Calculations on Ru3Be [P4/mmm] with r2SCAN yield a conventional cell volume (4 atoms) of 48.20 Å³.
Calculations on scheelite-type lanthanum arsenate with r2SCAN yield a conventional cell volume of 319.9 Å³ and a number of formula units Z of 4.
With r2SCAN, we obtain for BaBeTiO<sub>4</sub> [P6<sub>3</sub>] a conventional cell volume (14 atoms) of 202.3 Å³.
Calculations on ordered Ta<sub>0.625</sub>Nb<sub>0.375</sub> [Im-3m] with optB86b-vdW yield a conventional cell volume of 285.7 Å³ and a number of atoms in the cell of 16.
Calculations on Pb3Lu2O6 [R-3c] with r2SCAN yield a conventional cell volume (hexagonal axes, Z = 6) of 1096 Å³.
With PET-MAD-S 1.6 (machine-learned potential), we obtain for MgCu5 [C2/m] a conventional cell volume of 149.5 Å³ and a number of atoms in the cell of 12.
With rev-vdW-DF2, we obtain for Ge<sub>3</sub>SSe<sub>3</sub>Te<sub>2</sub> [P3m1] a conventional cell volume (9 atoms) of 213.9 Å³.
Calculations on V4WRu [Cmmm] with r2SCAN yield a conventional cell volume of 163.0 Å³ and a number of atoms in the cell of 12.